Computed values

| crystal | symmetry | system | method | remark | result |
|---|---|---|---|---|---|
| Ba-Zn-Ga compound Ba₃Zn₄Ga₂ | C2/m, no. 12 | - | r2SCAN meta-GGA | - | Ga 4p electron count per atom (filled states) 3.5; centre of gravity of the occupied Ga 4p states with respect to the Fermi energy -1.43 eV |
| potassium sodium tantalum oxide KNaTa₂O₆ | Fm-3m, no. 225 | - | a fit to the RPA's screening (on r²SCAN's bands) | - | screening wavenumber 1.37 Å⁻¹ |
| barium gold arsenide Ba₃AuAs | C2/m, no. 12 | - | r²SCAN+rVV10 | - | net spin magnetisation including spin-orbit coupling 0.09 μB per formula unit |
| BaTi4O9 | Pmmn | Cl on O's site, site 4e at 0.25 0.6 0.94 | DD-RSH-CAM | further charges may be stable | luminescence band width at 300 K for capture of a hole by the defect with charge 0 0.74 eV |